Simulation summary

r²SCAN gives orthorhombic MgNiAl (space group Pnma) a unscreened plasma energy of free electrons of 5.75 eV, a least unscreened plasma energy over polarisations of 5.16 eV, a lowest plasmon of 15.55 eV, a plasmonic quality −ε1/ε2 at 633 nm of 0.56, a sunlight absorbed by an opaque piece of 30 % and a daylight through a 10 nm film of 28 %.
r²SCAN predicts that the tetragonal Hf<sub>5</sub>Si<sub>4</sub> (110) surface (space group P4<sub>1</sub>2<sub>1</sub>2) has an adsorption energy of whole H2 in r2SCAN of -0.36 eV.